Calculated properties

SnS (space group P3m1, no. 156) ((0001) biaxial strain, ε = -0.75%) was studied in r2SCAN+rVV10 (remark: doubtful: two programs disagree under rev-vdW-DF2), where its unit-cell parameter c equals 4.575 Å.
Within GGA-PBEsol, Ga₄SrBa₃Si₄ (space group P-6m2, no. 187) (-0.75% [0001] uniaxial strain) is found to have a unit-cell parameter c of 4.909 Å, a density ρ of 4.914 g/cc, an average nearest-neighbor distance of 2.766 Å and a ⟨ε⊥⟩ of 0.125 %.
Within r²SCAN, CaRbH₂F (space group P4/mmm, no. 123) (+1.6% [100] uniaxial strain) is found to have a unit-cell parameter c of 4.455 Å, a density ρ of 2.669 g/cc, an average nearest-neighbor distance of 2.428 Å, a shortest bond length from Ca to its first coordination sphere of 2.227 Å, a longest center-to-vertex distance in the Ca coordination polyhedron of 2.282 Å and a ⟨ε⊥⟩ of -0.188 %.
Mn₂VGe (space group P4/mmm, no. 123) ((100) biaxial strain, ε = +2.4%) was studied in GGA-PBEsol, where its unit-cell parameter c equals 3.016 Å, its density ρ equals 8.150 g/cc, its average nearest-neighbor distance equals 2.459 Å, its shortest bond length from Ge to its first coordination sphere equals 2.459 Å, its longest center-to-vertex distance in the Ge coordination polyhedron equals 2.529 Å and its strain along the (100) plane normal equals -2.029 %.
Within r²SCAN, Sc₂AsTe (space group R-3m, no. 166) (+1% [11-20] uniaxial strain) is found to have a unit-cell parameter c of 19.99 Å, a density ρ of 5.267 g/cc, an average nearest-neighbor distance of 2.775 Å, a shortest bond length from Sc to its first coordination sphere of 2.704 Å, a longest center-to-vertex distance in the Sc coordination polyhedron of 2.998 Å and a ⟨ε⊥⟩ of -0.253 %.